{"compound": "Mo5Ti2", "space_group": "R-3m", "method": "PBEsol+DMFT", "Sommerfeld parameter γ [mJ/(mol K²)]": 13.748}
{"compound": "ReFe", "space_group": "C2/m", "system": "on the lattice of MnFe", "method": "PBEsol+DMFT", "Sommerfeld parameter γ [mJ/(mol K²)]": 4.246}
{"compound": "LaRuGe3", "space_group": "I4mm", "system": "(100) surface, 4.4 Å film", "method": "PBEsol+DMFT", "Sommerfeld parameter γ [mJ/(mol K²)]": 6.360}
{"compound": "AgAu3Nb", "space_group": "Cm", "method": "PBEsol+DMFT", "Sommerfeld parameter γ [mJ/(mol K²)]": 15.045}
{"compound": "ZrTiV10", "space_group": "C2/m", "method": "PBEsol+DMFT", "Sommerfeld parameter γ [mJ/(mol K²)]": 70.90}
{"compound": "δ-Al3Ni2", "method": "PBEsol+DMFT", "Sommerfeld parameter γ [mJ/(mol K²)]": 3.355}
{"compound": "N5VW3", "space_group": "Cm", "method": "PBEsol+DMFT", "Sommerfeld parameter γ [mJ/(mol K²)]": 14.130}
{"compound": "MoS4V", "space_group": "C2/m", "method": "PBEsol+DMFT", "Sommerfeld parameter γ [mJ/(mol K²)]": 8.406}
{"compound": "NbSiTa", "space_group": "Fmmm", "system": "(110) slab, t_film = 4.4 Å", "method": "PBEsol+DMFT", "Sommerfeld parameter γ [mJ/(mol K²)]": 5.415}
{"compound": "ordered Zr0.25Ti1.75O", "space_group": "P3m1", "method": "PBEsol+DMFT", "Sommerfeld parameter γ [mJ/(mol K²)]": 2.874}
{"compound": "CoPt2Sn", "space_group": "P4/mmm", "method": "PBEsol+DMFT", "remark": "not the ground state", "Sommerfeld parameter γ [mJ/(mol K²)]": 40.84}
{"compound": "CoHf6Se2", "space_group": "P-62m", "system": "+2.4% uniaxial deformation along [1-100], cell otherwise fixed", "method": "PBEsol+DMFT", "Sommerfeld parameter γ [mJ/(mol K²)]": 11.448}
{"compound": "Co2HfGa", "space_group": "P4/mmm", "system": "+1.5% biaxial strain in the (001) plane", "method": "PBEsol+DMFT", "Sommerfeld parameter γ [mJ/(mol K²)]": 14.136}
{"compound": "CuCo5", "space_group": "P-62m", "method": "PBEsol+DMFT", "Sommerfeld parameter γ [mJ/(mol K²)]": 117.12}
{"compound": "TiReCo4", "space_group": "F-43m", "system": "on the lattice of TiMnCo4", "method": "PBEsol+DMFT", "Sommerfeld parameter γ [mJ/(mol K²)]": 40.986}
{"compound": "B4TaV3", "space_group": "Cm", "system": "Cm-ordered", "method": "PBEsol+DMFT", "Sommerfeld parameter γ [mJ/(mol K²)]": 7.472}